First-principles data

Compound & Space group & Method & Remark & Result \\
\hline
TlCuTe & Pnma & r²SCAN & - & volume of the conventional unit cell 331.2 Å³; number of atoms in the cell 12; volume per atom 27.60 Å³ \\
C4Tl4Zr5 & P-3m1 & r²SCAN & - & conventional cell volume (Z = 1) 240.4 Å³; volume per atom 18.49 Å³ \\
Se2SnTa & P6_3/mmc & GGA-PBEsol & - & unit-cell volume (Z = 2) 182.8 Å³; volume per atom 22.85 Å³ \\
Au3Zn & Pm-3m & SevenNet-l3i5 (machine-learned potential) & - & conventional cell volume (Z = 1) 68.94 Å³ \\
NbPt2Rh2VZn2 & C222 & GGA-PBEsol & doubtful: it relaxed to a cell whose proportions differ from the given one's by over 8% & unit-cell volume (16 atoms) 225.8 Å³ \\
Br2ClKMn & P4/mmm & r²SCAN+U+rVV10 & - & unit cell volume 141.4 Å³; number of formula units Z 1 \\
In2O3 & P6_3/mmc & GGA-PBEsol & - & conventional cell volume 134.2 Å³; number of atoms in the cell 10; volume per atom 13.42 Å³ \\
double perovskite MgO6Sr2U & - & r²SCAN & - & volume of the unit cell 275.8 Å³; number of formula units Z 2; volume per atom 13.79 Å³ \\
Na2PbZnF6 & Fm-3m & LDA & - & cell volume V (40 atoms) 628.0 Å³; volume per atom 15.70 Å³ \\
Ge2InLa6 & P-62m & GGA-PBEsol & - & volume of the unit cell (Z = 1) 263.8 Å³; volume per atom 29.31 Å³ \\
N2SiSr & Cmce & GGA-PBEsol & - & unit-cell volume 435.5 Å³; number of atoms in the cell 32 \\
NbO6Pb2Sc & Pmm2 & MACE-MPA-0 (machine-learned potential) & - & volume of the conventional unit cell 144.9 Å³; number of atoms in the cell 10 \\
Cs4CuHgAs2 & C2/m & r²SCAN & - & cell volume 584.6 Å³; number of atoms in the cell 16; volume per atom 36.54 Å³ \\
Cs3WAsSe3 & Pnma & r²SCAN & - & volume of the unit cell (32 atoms) 1272 Å³ \\
In2PSb & P3m1 & PET-MAD-S 1.6 (machine-learned potential) & - & unit cell volume 481.8 Å³; number of formula units Z 4; volume per atom 30.11 Å³ \\
B2 ScCu & Pm-3m & rev-vdW-DF2 & - & unit-cell volume (2 atoms) 33.78 Å³ \\